We ran DFT-r2SCAN on Li2CN2 [I4/mmm, no. 139] and found that its lattice vibrational free energy at 50 K is 105 meV atom⁻¹, its lattice vibrational free energy at 100 K is 104 meV atom⁻¹, its lattice vibrational free energy at 200 K is 99 meV atom⁻¹, its lattice vibrational free energy at 298 K is 87 meV atom⁻¹, its lattice vibrational free energy at 600 K is 22 meV atom⁻¹ and its lattice vibrational free energy at 1000 K is -116 meV atom⁻¹.